Simulation summary

Ca2Zn3Al5 in Ibam
functional: r²SCAN
heat of formation: -0.3 eV/atom

CaRhAl₅ in P4/mmm, no. 123
functional: HSE
heat of formation: -0.5 eV/atom

Bi₂AsS in R3̄m, no. 166
functional: r2SCAN+rVV10
heat of formation: -0.1 eV/atom

Zn₄SSe₂Te in Amm2, no. 38
functional: PET-OMat-S+D3(BJ) (machine-learned potential)
heat of formation: -0.6 eV/atom

LuRhF₆ in R3̄, no. 148
functional: r²SCAN
heat of formation: -3.0 eV/atom

K₄TlBr₅ in Immm, no. 71
functional: r2SCAN+rVV10
heat of formation: -1.8 eV/atom

CsKGa₂H₈ in R3̄, no. 148
functional: r²SCAN
heat of formation: -0.3 eV/atom

Au₃AsSe₄ in I4̄2m, no. 121
functional: HSE
heat of formation: 0.1 eV/atom

C₃₄H₃₀O₈ in P1̄, no. 2
functional: r2SCAN+rVV10
heat of formation: -0.2 eV/atom

Ti₅Fe₆Al in Immm, no. 71
functional: r²SCAN
heat of formation: -0.2 eV/atom

EuVO₂(SeO₃)₂ in P1̄, no. 2
functional: r²SCAN
heat of formation: -1.9 eV/atom

Cr₂TiCN₂ in P3̄m1, no. 164
functional: r²SCAN
heat of formation: -0.9 eV/atom

Sr₂InAl₃ in Cm, no. 8
functional: r²SCAN
heat of formation: -0.4 eV/atom

HfZr2InC in P4/mmm
functional: r²SCAN
heat of formation: -0.6 eV/atom

Zr3Pb2C2 in R-3m
functional: r2SCAN+rVV10
heat of formation: -0.7 eV/atom

Zr₃IrZnNiAl₃ in P6̄, no. 174
functional: TPSS
heat of formation: -0.7 eV/atom

chalcopyrite CuAlTe₂
functional: r²SCAN
heat of formation: -0.4 eV/atom

MnGe₂F₆ in P2₁/c, no. 14
functional: r2SCAN+U
heat of formation: -2.5 eV/atom

C₁₅H₉F₅N₂O in P1̄, no. 2
functional: r2SCAN+rVV10
heat of formation: -0.3 eV/atom

Ba₄La₂Cu₆O₁₃ in Fmmm, no. 69
functional: r2SCAN+U
heat of formation: -2.1 eV/atom

TiNbMo in I4mm, no. 107
functional: r²SCAN
heat of formation: -0.1 eV/atom

K2PbGeCl6 in R3
functional: r2SCAN+rVV10
heat of formation: -1.6 eV/atom

C₁₄H₁₈Cl₂CrN₂ in P1̄, no. 2
functional: r2SCAN+rVV10
heat of formation: -0.2 eV/atom

Ni₃Sn₄ in C2/m, no. 12
functional: revPBE+D3
remark: D3 may have made this false
heat of formation: -0.3 eV/atom
lab value: formation enthalpy = -168 kJ/mol (298 K)

CaAgSb in P6₃mc, no. 186
functional: GGA-PBEsol
heat of formation: -0.7 eV/atom

Ag18CuN6Se5O18 in P3
functional: r²SCAN
heat of formation: 0.0 eV/atom

Y₅N₄ in R3̄m, no. 166
functional: HSE06+D3(BJ)
heat of formation: -1.8 eV/atom

Pd₄Cu₃Au₂ in C2/m, no. 12
functional: r²SCAN
heat of formation: -0.1 eV/atom

TaNbV₂N₄ in Pmm2, no. 25
functional: GGA-PBEsol
heat of formation: -1.3 eV/atom

PbVO3Cl in Pnma
functional: PBE0
heat of formation: -2.0 eV/atom

BiCuOSe in P4/nmm
functional: PBE0
heat of formation: -0.7 eV/atom

In₂Ga₂Te₃S in Cmmm, no. 65
functional: vdW-DF2
remark: doubtful: it includes the strain energy of another functional's geometry
heat of formation: -0.4 eV/atom